Calculated properties

| formula | symmetry | case | theory | result |
|---|---|---|---|---|
| Cd3STe2 | Imm2 | -3% biaxial strain in the (001) plane, other dimensions held | hybrid DFT (HSE06) | lowest optical phonon at the zone centre (negative if imaginary) 31.73 cm⁻¹ |
| Sn3FeMn2 | Cmmm | Cd(Sn) center (site 1 of 2), 1 in every 18 substituted | DFT (r2SCAN) | substitution energy 0.57 eV |
| Na3Sr7Pt2 | Cmmm | - | DFT (r2SCAN) | energy of formation -0.38 eV/atom |
| RbK3S2 | P-4m2 | - | DFT (r2SCAN) | lowest optical phonon at the zone centre (negative if imaginary) 67.44 cm⁻¹ |
| Sn2PtSr | P2_1/m | - | DFT (r2SCAN) | reflectance (450 nm) 47 %; reflectance (550 nm) 46 %; reflectance (633 nm) 42 %; reflectance (650 nm) 43 % |
| I4/mmm ZrAl3(001) on Pnma LaAsTe(001) | - | - | r²SCAN+rVV10 | shortest distance across 3.03 Å; interface dipole 0.41 eV |
| tetragonal YC2 | - | Y 3d5/2 XPS peak | hybrid DFT (HSE06) | binding energy from the Fermi level 155.49 eV |
| Al7NiY2 | I4_1md | - | DFT (r2SCAN) | wavelength (dip in reflectance) 440 nm; reflectance (dip in reflectance) 56 % |